[r²SCAN+rVV10] Ba₂(O₂)F₂ in C2/m: cell volume V (Z = 2) = 212.8 Å³, volume per atom = 17.73 Å³